First-principles data

[HSE06 + spin-orbit coupling] CuZnGaSe3 [Cm, monoclinic], electrons in the conduction band: 600 K Seebeck coefficient when doped to 1e+18 carriers per cubic centimeter = -322 μV/K, 600 K Seebeck coefficient when doped to 1e+19 carriers per cubic centimeter = -146 μV/K, 600 K Seebeck coefficient when doped to 1e+20 carriers per cubic centimeter = -61 μV/K
[r²SCAN] AgPd2S4 [Fd-3m]: EFG tensor eigenvalue Vzz for Ag = 0.00 ×10²¹ V/m², EFG tensor eigenvalue Vzz for S = -1.53 ×10²¹ V/m², sulfur electric field gradient (EFG) asymmetry parameter = 0.00, modulus of the sulfur nuclear quadrupole coupling e²Qq/h = 2.57 MHz, highest pure quadrupole resonance frequency of sulfur = 1.29 MHz
[r2SCAN+rVV10] tetragonal tin monophosphide: theoretical density = 5.63 g/cm^3, energy above the convex hull of competing phases = 16 meV/atom, cohesive energy (E_coh) = 3.55 eV atom⁻¹, D(EF) = 0.24 per eV per atom; vs experiment: density 5.68 g/cm³ (GeP type, tetragonal, high-pressure phase quenched to ambient, powder X-ray diffraction)
[r2SCAN+rVV10 shifted to the HSE06 gap] BaSrBe2Cl8 [R-3, rhombohedral]: optical absorption edge at 1 μm⁻¹ (direct transitions only) = 7.14 eV, computed onset–gap separation (E_onset − E_gap) = 0.19 eV, optical absorption edge at 10 μm⁻¹ (direct transitions only) = 7.46 eV, direct optical absorption coefficient α at λ = 589 nm = 0.00 per μm, η_max of an ideal 0.5 μm thick solar cell (direct transitions only) = 0.0 %
[r2SCAN with HSE06 band edges] ordered AlAs0.5P0.5 [P-4m2, tetragonal], P monovacancy, in the growth that favours it most (remark: further charges may be stable): E_form (EF at midgap) = 2.69 eV
[r2SCAN+U shifted to the HSE06 gap] Tl2NiInF6 [Fm-3m]: direct optical absorption coefficient α at λ = 589 nm = 0.00 per μm, η_max of an ideal 0.5 μm thick solar cell (direct transitions only) = 4.0 %
[HSE12s] Pb2SnS2Te [P3m1, trigonal], neutral Sn antisite on the Pb site (site 2 of 4), 36-atom cell (remark: doubtful: the cells may differ in a second way, such as a distortion that only some of them made, so their differences needn't come from the stated change): computed largest energy gap near the Fermi level = 0.565 eV, computed energy gap between occupied and unoccupied states = 0.565 eV
[HSE06] monoclinic hafnium(IV) oxide [P2_1/c, monoclinic], O monovacancy, site 4e at 0.43 0.17 0.66 (remark: further charges may be stable): zero-phonon line (ZPL) for hole capture at q = +1 = 3.70 eV, structural relaxation energy after a defect of charge +1 captures a hole = 1.30 eV, ⟨ħω⟩ (h⁺ capture, initial q = +1) = 49 meV, lower limit of the Huang-Rhys parameter for hole capture at q = +1 = 26.5, classical hole capture barrier (q = +1) = 1.10 eV, luminescence peak if a centre of charge +1 captures a hole radiatively = 2.39 eV
[r2SCAN+U] Sr2FeAlO6 [P4/mmm]: theoretical density = 5.31 g/cm^3
[MACE-MPA-0 (machine-learned potential)] Ca9Bi3N2 [P-3m1, trigonal], neutral C in an interstitial position, 28-atom cell, from the pure elements: defect formation enthalpy ΔHf = -0.6 eV
[rVV10] MgTa2S4 [Imm2, orthorhombic], at 8 GPa (remark: doubtful: the gap is so narrow that the bands may be crossed or inverted): computed min. direct gap = 0.442 eV
[r2SCAN+rVV10 shifted to the HSE06 gap] NaCmCl4 [P-1, triclinic]: optical absorption edge at 1 μm⁻¹ (direct transitions only) = 5.97 eV, computed onset–gap separation (E_onset − E_gap) = 0.13 eV, optical absorption edge at 10 μm⁻¹ (direct transitions only) = 6.21 eV, direct optical absorption coefficient α at λ = 589 nm = 0.00 per μm, η_max of an ideal 0.5 μm thick solar cell (direct transitions only) = 0.0 %